Ta<sub>5</sub>As<sub>4</sub> (I4/m) was studied in r2SCAN+rVV10, where its width of the spectral range with hyperbolic behavior equals 0.00 eV, its chroma √(a*² + b*²) equals 3, its CIELAB L* equals 75, its a* (CIE 1976 L*a*b*) equals 0.00, its CIELAB b* equals 3 and its minimum plasma energy over polarizations equals 2.31 eV.
Within r2SCAN meta-GGA, Sc<sub>6</sub>Fe<sub>2</sub>In (Immm) is found to have a width of the spectral range with hyperbolic behavior of 0.00 eV, a chroma √(a*² + b*²) of 3, a CIELAB L* of 78, an a* (CIE 1976 L*a*b*) of 1, a CIELAB b* of 2 and a minimum plasma energy over polarizations of 1.24 eV.